DFT results

Crystal, Symmetry, Method, Result
MgCu₂SiSe₂S₂, #5, r2SCANh, volume of the conventional unit cell 322.9 Å³; number of formula units Z 2
Al₄NbZr, #216, MACE-MPA-0 (machine-learned potential), volume of the conventional unit cell 406.1 Å³; number of formula units Z 4; volume per atom 16.92 Å³
SrBr2, P4/n, r2SCAN+rVV10, volume of the conventional unit cell (30 atoms) 948.9 Å³
K₂PBr₅, #5, MACE-MPA-0 (machine-learned potential), volume of the conventional unit cell 675.8 Å³; number of atoms in the cell 16
Nb2MoO7, C2/c, HSE06+D3, volume of the conventional unit cell (40 atoms) 460.4 Å³
Sn₃MgO₄, #107, r2SCAN+rVV10, volume of the conventional unit cell 268.6 Å³; number of formula units Z 2; volume per atom 16.79 Å³
CuAgMg, #74, LDA, volume of the conventional unit cell (Z = 4) 188.3 Å³
Cs3PdF5, Cmcm, r2SCAN+rVV10, volume of the conventional unit cell (36 atoms) 847.4 Å³; volume per atom 23.54 Å³
"silver(II,III) oxide (Ag₃O₄)", #65, r2SCAN, volume of the conventional unit cell (Z = 2) 185.4 Å³
A15 IrCr₃, -, PBEsol, volume of the conventional unit cell 96.80 Å³; number of atoms in the cell 8; volume per atom 12.10 Å³
Gd₂OS₂, #14, PBEsol, volume of the conventional unit cell 385.8 Å³; number of formula units Z 4
GaBa₂PSe₂, #62, r2SCAN, volume of the conventional unit cell (24 atoms) 709.7 Å³; volume per atom 29.57 Å³
ScMn2P2, I4/mmm, PBE, volume of the conventional unit cell 134.0 Å³; number of atoms in the cell 10; volume per atom 13.40 Å³
Cs2GeCl6, Fm-3m, LDA, volume of the conventional unit cell (Z = 4) 923.3 Å³
Hg₃Cs₂Te₄, #60, r2SCAN+rVV10, volume of the conventional unit cell 1354 Å³; number of formula units Z 4
Al2In4N5As, Cm, PBEsol, volume of the conventional unit cell 366.1 Å³; number of formula units Z 2